Simulation summary

According to optPBE-vdW, tetragonal PtRhCuAl (space group P4$_2$/mmc, tetragonal) has a volume of the unit cell of 110.5 Å³, a number of formula units Z of 2 and a volume per atom of 13.82 Å³.
According to PBE+U, NaV2O5 (space group Pmmn) has a volume of the unit cell of 209.8 Å³ and a number of formula units Z of 2.
At the GGA-PBEsol level, ilmenite TiFeO3 (space group R-3) shows a volume of the unit cell (hexagonal axes, 30 atoms) of 302.5 Å³.
At the r²SCAN+rVV10 level, monoclinic CaLa$_5$P$_6$ (space group C2/m, monoclinic) shows a volume of the unit cell of 655.4 Å³ and a number of formula units Z of 2.
At the r²SCAN level, Li3MgAl8 (space group P3m1) shows a volume of the unit cell (Z = 1) of 218.4 Å³ and a volume per atom of 18.20 Å³.
According to GGA-PBEsol, Y3LuCo4C4 (space group I-42m) has a volume of the unit cell of 345.4 Å³, a number of formula units Z of 2 and a volume per atom of 14.39 Å³.
At the rVV10 level, tetragonal LaRhNiGa$_2$ (space group I$\bar{4}$m2, tetragonal) shows a volume of the unit cell (10 atoms) of 189.2 Å³.
According to MS1, tetragonal HfZr$_2$Ru$_3$ (space group P4/mmm, tetragonal) has a volume of the unit cell (6 atoms) of 102.3 Å³.